Q: What does HSE give for CuFrCl<sub>4</sub> (C2/c, no. 15)?
A: The calculated least direct gap is 1.77 eV, the calculated band gap with spin-orbit coupling is 1.74 eV and the calculated least direct gap with spin-orbit coupling is 1.76 eV.